| Formula | Space group | System | Method | Remark | Result |
|---|---|---|---|---|---|
| ScAs0.5V0.5O4 | I41/amd | statistically disordered mixed crystal | r²SCAN | - | mixing enthalpy ΔH_mix -0.3 meV per atom; ΔH_mix/[x(1 − x)] -0.008 eV per shared site; crystallographic density D_x 4.09 g cm⁻³; deviation from Vegard's law, (V − V_Vegard)/V_Vegard 0.0 % |
| Ni3Ge0.5Sn0.5 | Pm-3m | statistically disordered mixed crystal | r²SCAN | - | mixing enthalpy ΔH_mix 13.3 meV per atom; ΔH_mix/[x(1 − x)] 0.213 eV per shared site; crystallographic density D_x 9.56 g cm⁻³; deviation from Vegard's law, (V − V_Vegard)/V_Vegard 0.3 % |
| MnPd0.25Ir0.75 | P4/mmm | statistically disordered mixed crystal | r²SCAN | - | mixing enthalpy ΔH_mix 40.5 meV per atom; ΔH_mix/[x(1 − x)] 0.432 eV per shared site; net spin magnetic moment per atom 0.00 Bohr magnetons per atom; crystallographic density D_x 13.52 g cm⁻³; deviation from Vegard's law, (V − V_Vegard)/V_Vegard 0.2 % |
| Rh0.254Co0.746 | Fm-3m | statistically disordered mixed crystal | r²SCAN | - | mixing enthalpy ΔH_mix 25.1 meV per atom; ΔH_mix/[x(1 − x)] 0.132 eV per shared site; net spin magnetic moment per atom 1.67 Bohr magnetons per atom; crystallographic density D_x 9.84 g cm⁻³; deviation from Vegard's law, (V − V_Vegard)/V_Vegard 2.6 % |
| GdYTi2O7 | Fd-3m | statistically disordered mixed crystal | r²SCAN | - | mixing enthalpy ΔH_mix 0.1 meV per atom; ΔH_mix/[x(1 − x)] 0.002 eV per shared site; net spin magnetic moment per atom 0.00 Bohr magnetons per atom; crystallographic density D_x 5.79 g cm⁻³; deviation from Vegard's law, (V − V_Vegard)/V_Vegard 0.0 % |
| LiTa0.75Nb0.25O3 | R3c | statistically disordered mixed crystal | r²SCAN | - | mixing enthalpy ΔH_mix 0.8 meV per atom; ΔH_mix/[x(1 − x)] 0.023 eV per shared site; crystallographic density D_x 6.75 g cm⁻³; deviation from Vegard's law, (V − V_Vegard)/V_Vegard 0.0 % |
| CoZr1.5Sn0.5 | I4/mcm | statistically disordered mixed crystal | r²SCAN | - | mixing enthalpy ΔH_mix -136.8 meV per atom; ΔH_mix/[x(1 − x)] -1.094 eV per shared site; crystallographic density D_x 7.74 g cm⁻³; deviation from Vegard's law, (V − V_Vegard)/V_Vegard -1.3 % |
| Nb5Se2Sb2 | I4/m | statistically disordered mixed crystal | r²SCAN | - | mixing enthalpy ΔH_mix 8.4 meV per atom; ΔH_mix/[x(1 − x)] 0.076 eV per shared site; crystallographic density D_x 7.87 g cm⁻³; deviation from Vegard's law, (V − V_Vegard)/V_Vegard 0.6 % |
| Nb0.5Au0.5 | Im-3m | random alloy | r²SCAN | The cell didn't keep the structure that is given, since its atoms lie 0.33 Å (rms) from their sites and it was strained by 9%, so its values are those of a distorted form | mixing enthalpy ΔH_mix -45.9 meV per atom; ΔH_mix/[x(1 − x)] -0.183 eV per shared site; crystallographic density D_x 13.6 g cm⁻³; deviation from Vegard's law, (V − V_Vegard)/V_Vegard 0.6 % |
| Ta0.5Cr0.5B2 | P6/mmm | statistically disordered mixed crystal | r²SCAN | - | mixing enthalpy ΔH_mix -0.8 meV per atom; ΔH_mix/[x(1 − x)] -0.010 eV per shared site; crystallographic density D_x 8.86 g cm⁻³; deviation from Vegard's law, (V − V_Vegard)/V_Vegard 2.1 % |
| Ba2Mn0.25Zn0.75ReO6 | Fm-3m | statistically disordered mixed crystal | r²SCAN+U | - | mixing enthalpy ΔH_mix -0.9 meV per atom; ΔH_mix/[x(1 − x)] -0.045 eV per shared site; net spin magnetic moment per atom 0.02 Bohr magnetons per atom; crystallographic density D_x 7.66 g cm⁻³; deviation from Vegard's law, (V − V_Vegard)/V_Vegard 0.2 % |
| Ru0.067Pb0.933Te | Fm-3m | statistically disordered mixed crystal | r²SCAN+rVV10 | - | mixing enthalpy ΔH_mix 23.9 meV per atom; ΔH_mix/[x(1 − x)] 0.769 eV per shared site; net spin magnetic moment per atom 0.00 Bohr magnetons per atom; crystallographic density D_x 8.22 g cm⁻³; deviation from Vegard's law, (V − V_Vegard)/V_Vegard 0.2 % |
| MgS0.889Se0.111 | F-43m | statistically disordered mixed crystal | r²SCAN+rVV10 | - | mixing enthalpy ΔH_mix 2.2 meV per atom; ΔH_mix/[x(1 − x)] 0.045 eV per shared site; crystallographic density D_x 2.23 g cm⁻³; deviation from Vegard's law, (V − V_Vegard)/V_Vegard 0.0 % |
| Al0.746Ag0.254 | Fm-3m | statistically disordered mixed crystal | r²SCAN | - | mixing enthalpy ΔH_mix 21.6 meV per atom; ΔH_mix/[x(1 − x)] 0.114 eV per shared site; crystallographic density D_x 4.84 g cm⁻³; deviation from Vegard's law, (V − V_Vegard)/V_Vegard 0.4 % |
| Ti0.762Ge0.238O2 | P42/mnm | statistically disordered mixed crystal | r²SCAN | - | mixing enthalpy ΔH_mix 14.9 meV per atom; ΔH_mix/[x(1 − x)] 0.246 eV per shared site; crystallographic density D_x 4.67 g cm⁻³; deviation from Vegard's law, (V − V_Vegard)/V_Vegard 0.3 % |
| CuRh0.267Ga0.733O2 | R-3m | statistically disordered mixed crystal | r²SCAN | - | mixing enthalpy ΔH_mix -7.9 meV per atom; ΔH_mix/[x(1 − x)] -0.161 eV per shared site; crystallographic density D_x 6.51 g cm⁻³; deviation from Vegard's law, (V − V_Vegard)/V_Vegard 0.0 % |
| Hf0.051W0.949S2 | R3m | statistically disordered mixed crystal | r²SCAN+rVV10 | The semilocal gap was 0.12 eV narrower at other k-points than at the end members' valleys, so the gap is too wide by about that | mixing enthalpy ΔH_mix 16.1 meV per atom; ΔH_mix/[x(1 − x)] 0.994 eV per shared site; crystallographic density D_x 7.54 g cm⁻³; deviation from Vegard's law, (V − V_Vegard)/V_Vegard -0.7 % |